First-principles data

With r2SCAN meta-GGA, we obtain for Nb6RuIn (Pm-3) a Nb 4d projected DOS at the Fermi level (states/eV per Nb atom) of 0.78, a Ru 4d projected DOS at the Fermi level (states/eV per Ru atom) of 0.32, an In 5s projected DOS at the Fermi level (states/eV per In atom) of 0.027 and an In 5p projected DOS at the Fermi level (states/eV per In atom) of 0.12.

With r2SCAN meta-GGA, we obtain for MnCo₅ (P4/mmm) a Mn 3d projected DOS at the Fermi level (states/eV per Mn atom) of 0.33 and a Co 3d projected DOS at the Fermi level (states/eV per Co atom) of 0.95.

Calculations on Pd8Au3 (C2/m) with r2SCAN meta-GGA yield a Pd 4d projected DOS at the Fermi level (states/eV per Pd atom) of 1.40 and an Au 5d projected DOS at the Fermi level (states/eV per Au atom) of 0.34.

With r2SCAN meta-GGA, we obtain for YNi₂Sn₂ (P4/nmm) an Y 4d projected DOS at the Fermi level (states/eV per Y atom) of 0.65, a Ni 3d projected DOS at the Fermi level (states/eV per Ni atom) of 0.50, a Sn 5s projected DOS at the Fermi level (states/eV per Sn atom) of 0.028 and a Sn 5p projected DOS at the Fermi level (states/eV per Sn atom) of 0.30.

Calculations on Ba₂CaMg (Imm2) with r2SCAN meta-GGA yield a Ba 5d projected DOS at the Fermi level (states/eV per Ba atom) of 0.86 and a Ca 3d projected DOS at the Fermi level (states/eV per Ca atom) of 0.48.

With r2SCAN meta-GGA, we obtain for MgPd₂Cu (Fm3̄m) a Pd 4d projected DOS at the Fermi level (states/eV per Pd atom) of 0.073 and a Cu 3d projected DOS at the Fermi level (states/eV per Cu atom) of 0.090.

With r2SCAN meta-GGA, we obtain for Sr₃Cu₂IrO₉ (P3̄m1) a Sr 4d projected DOS at the Fermi level (states/eV per Sr atom) of 0.020, a Cu 3d projected DOS at the Fermi level (states/eV per Cu atom) of 0.13, an Ir 5d projected DOS at the Fermi level (states/eV per Ir atom) of 0.70 and an O 2p projected DOS at the Fermi level (states/eV per O atom) of 0.17.

Calculations on SrRhZn₂ (Cmcm) with r2SCAN meta-GGA yield a Sr 4d projected DOS at the Fermi level (states/eV per Sr atom) of 0.52, a Rh 4d projected DOS at the Fermi level (states/eV per Rh atom) of 0.50 and a Zn 3d projected DOS at the Fermi level (states/eV per Zn atom) of 0.012.

With r2SCAN meta-GGA, we obtain for MgCuIn (Pnma) a Cu 3d projected DOS at the Fermi level (states/eV per Cu atom) of 0.073, an In 5s projected DOS at the Fermi level (states/eV per In atom) of 0.061 and an In 5p projected DOS at the Fermi level (states/eV per In atom) of 0.60.

With r2SCAN meta-GGA, we obtain for TiAu (P4/mmm) a Ti 3d projected DOS at the Fermi level (states/eV per Ti atom) of 1.10 and an Au 5d projected DOS at the Fermi level (states/eV per Au atom) of 0.14.

With r2SCAN meta-GGA, we obtain for Ca₃Mg₂Zn (P4/mmm) a Ca 3d projected DOS at the Fermi level (states/eV per Ca atom) of 0.78 and a Zn 3d projected DOS at the Fermi level (states/eV per Zn atom) of 0.006.

With r2SCAN meta-GGA, we obtain for Y3MnCo8 (R3m) an Y 4d projected DOS at the Fermi level (states/eV per Y atom) of 0.38, a Mn 3d projected DOS at the Fermi level (states/eV per Mn atom) of 0.20 and a Co 3d projected DOS at the Fermi level (states/eV per Co atom) of 0.92.